{"formula": "Nd2Ge2O7", "sg": "Fd-3m", "case": "temperature: 300", "xc": "r2SCAN meta-GGA", "c-axis κ_lat at room temperature from first-principles Boltzmann transport (r²SCAN) [W m-1 K-1]": 5.85}
{"formula": "trigonal Cr4ZrSe8", "sg": "P-3m1", "xc": "OFR2", "net spin moment [Bohr magnetons per atom]": 0.87}
{"formula": "CaLaAuCd", "sg": "F-43m", "xc": "PET-OMAD-S (machine-learned potential)", "remark": "without LO-TO splitting", "maximum zone-center phonon frequency (no LO-TO splitting) [1/cm]": 165}
{"formula": "rhombohedral Cd4SnTe5", "sg": "R-3m", "xc": "HSE06 hybrid DFT", "calculated energy gap [eV]": 0.00}
{"formula": "TaNb3Se2", "sg": "C2/m", "xc": "r2SCAN meta-GGA", "reflectivity at 450 nm [%]": 49, "reflectivity at 550 nm [%]": 51, "reflectivity at 633 nm [%]": 53, "reflectivity at 650 nm [%]": 53}
{"formula": "rhombohedral BiCrF6", "sg": "R-3", "xc": "r²SCAN+U and HSE06", "electronic dielectric constant": 2.66, "lattice contribution to the permittivity ε_latt": 6.58, "index of refraction": 1.63, "optical birefringence": 0.035, "reflectivity below the band gap": 0.058, "αe [Å³ per formula unit]": 9.98}
{"formula": "trigonal IrRhCoCu", "sg": "P3m1", "xc": "r2SCAN meta-GGA", "net spin moment [Bohr magnetons per atom]": 0.82}
{"formula": "orthorhombic NbVNiRh", "sg": "Pmmm", "xc": "r2SCAN meta-GGA", "absorption cross section per unit volume of a small sphere in water from 400 to 700 nm [μm²/μm³]": 11, "absorption cross section per unit volume of a small sphere in water from 700 to 1350 nm [μm²/μm³]": 3.4}
{"formula": "hexagonal BaAgSn", "sg": "P63/mmc", "xc": "r2SCAN meta-GGA", "CIE 1976 lightness": 80, "a*": -8, "b*": 42, "CIELAB chroma C*": 43}
{"formula": "tetragonal VNi2Pt", "sg": "I-4m2", "xc": "r2SCAN meta-GGA", "magnitude of ms(V) with SOC [Bohr magnetons]": 0.56}
{"formula": "monoclinic Bi2ScS4Br", "sg": "C2/m", "xc": "r²SCAN shifted to the HSE06 gap + spin-orbit coupling", "refractive index n (λ → ∞)": 3.04, "electronic dielectric constant": 9.25, "refractive index n (λ = 589 nm)": 3.61, "birefringence Δn at long wavelengths": 0.246, "birefringence (λ = 589 nm)": 0.390, "absorption threshold for vertical transitions at α = 1 μm⁻¹ [eV]": 2.14}
{"formula": "Rb2PuO2Br4", "sg": "C2/m", "xc": "r²SCAN+U", "saturation magnetization [T]": 0.082}
{"formula": "rhombohedral CrHfN2", "sg": "R-3m", "xc": "r2SCAN meta-GGA", "principal EFG component Vzz at the Cr site [×10²¹ V/m²]": 1.48, "ηQ(Cr)": 0.00, "absolute value of eQV_zz/h at the chromium nucleus [MHz]": 5.36, "highest nuclear quadrupole resonance frequency of chromium [MHz]": 2.68, "principal EFG component Vzz at the Hf site [×10²¹ V/m²]": 3.67, "ηQ(Hf)": 0.00}
{"formula": "tetragonal Sc4CoNi3", "sg": "P4/mmm", "xc": "r2SCAN meta-GGA", "average net Bader charge per Sc atom [e]": 1.47, "average net Bader charge per Co atom [e]": -1.46, "average net Bader charge per Ni atom [e]": -1.47}
{"formula": "orthorhombic Hf2ZrSe", "sg": "Cmcm", "xc": "r2SCAN meta-GGA", "principal EFG component Vzz at the Hf site [×10²¹ V/m²]": 7.02, "ηQ(Hf)": 0.88, "absolute value of eQV_zz/h at the hafnium nucleus [MHz]": 572, "highest nuclear quadrupole resonance frequency of hafnium [MHz]": 112, "principal EFG component Vzz at the Zr site [×10²¹ V/m²]": 10.7, "ηQ(Zr)": 0.18}
{"formula": "monoclinic sodium hexafluorochromate(III) (Na3CrF6)", "sg": "P21/c", "xc": "r²SCAN+U", "isochoric specific heat capacity (298 K) [J g⁻¹ K⁻¹]": 0.905}
{"formula": "hexagonal lithium iodate (LiIO3)", "sg": "P63", "case": "for T = 300 K", "xc": "r2SCAN meta-GGA", "frequency at which the normalised accumulated lattice thermal conductivity reaches 50% [1/cm]": 60, "frequency at which the normalised accumulated lattice thermal conductivity reaches 90% [1/cm]": 200}
{"formula": "KCeZnTe3", "sg": "Cmcm", "xc": "r²SCAN+rVV10", "calculated energy gap [eV]": 1.04}
{"formula": "TaFeAl", "sg": "Imma", "xc": "r2SCAN meta-GGA", "mean Ta Bader volume [Å^3]": 16.9, "mean Fe Bader volume [Å^3]": 17.6, "mean Al Bader volume [Å^3]": 8.4}
{"formula": "orthorhombic Hg2Zn3S2Te3", "sg": "Imm2", "case": "uniaxially strained by +1% along [100]", "xc": "r2SCAN meta-GGA", "lattice parameter along the a axis [Å]": 4.269, "cell parameter along the b axis [Å]": 4.265, "c [Å]": 30.03, "crystal density [g/cm^3]": 6.343, "avg. NN distance rNN [Å]": 2.561, "minimum first-shell coordination distance d_min of Te [Å]": 2.624}
{"formula": "monoclinic vanadium dioxide (VO2)", "sg": "C2/m", "xc": "r²SCAN+U", "Curie temperature (Tc) [K]": 148, "mean-field ordering temperature [K]": 204, "θCW [K]": 204, "width of the magnon spectrum [meV]": 166, "spin-wave stiffness constant D [meV Å²]": 195, "exchange stiffness constant [pJ/m]": 2.4, "experiment": "VO2 (rutile, P42/mnm): Curie-Weiss temperature -720 K (magnetic susceptibility)"}
{"formula": "cubic Ba2IrO6", "sg": "Fm-3m", "xc": "DFT-LDA", "remark": "doubtful: it includes the strain energy of another functional's geometry", "ΔHf [eV per atom]": -2.08}
{"formula": "Na3HoI6", "sg": "C2", "xc": "r²SCAN+rVV10 shifted to the HSE06 gap", "refractive index n (λ → ∞)": 1.93, "electronic dielectric constant": 3.71, "refractive index n (λ = 589 nm)": 1.99, "birefringence Δn at long wavelengths": 0.006, "birefringence (λ = 589 nm)": 0.007, "Abbe number": 21}
{"formula": "tetragonal Ir2MoGa", "sg": "P4/mmm", "xc": "r2SCAN meta-GGA", "calculated Eg (with SOC) [eV]": 0.00}